Calculated properties

With DFT (r2SCAN), we obtain for W₃TeO₁₂ in P1 a unit cell volume of 201.9 Å³ and a number of atoms in the cell of 16.
Calculations on CuLi₄F₅ in R-3m with PET-MAD-S 1.6 (machine-learned potential) yield a unit cell volume (hexagonal axes, Z = 3) of 258.0 Å³.
With r2SCAN+D4, we obtain for trigonal Se in P3221 a unit cell volume (3 atoms) of 82.56 Å³.
Calculations on ZnAuCa₄ in P4/mmm with DFT (r2SCAN) yield a unit cell volume (6 atoms) of 179.5 Å³.
With hybrid DFT (HSE06), we obtain for MnAu3Mg in P21/m a unit cell volume (Z = 2) of 173.9 Å³.
Calculations on NbWSiP in Imm2 with DFT-LDA yield a unit cell volume of 120.6 Å³, a number of atoms in the cell of 8 and a volume per atom of 15.07 Å³.
Calculations on K₄Cl₃Br in Pmmm with DFT-LDA yield a unit cell volume (8 atoms) of 201.5 Å³ and a volume per atom of 25.19 Å³.
Calculations on AgBaP in P-6m2 with hybrid DFT (HSE06) yield a unit cell volume (Z = 1) of 78.66 Å³.
With DFT (PBEsol), we obtain for ScInN₂ in P-4m2 a unit cell volume (4 atoms) of 59.04 Å³.
Calculations on AlTa₄Ge in I422 with DFT-LDA yield a unit cell volume of 194.9 Å³, a number of formula units Z of 2 and a volume per atom of 16.24 Å³.
With hybrid DFT (HSE06), we obtain for W₂ZnLa₂Pb₂O₁₂ in R-3 a unit cell volume (hexagonal axes) of 749.9 Å³ and a number of atoms in the cell of 57.
Calculations on TiSnPtSe6 in P3m1 with rev-vdW-DF2 yield a unit cell volume of 207.3 Å³ and a number of formula units Z of 1.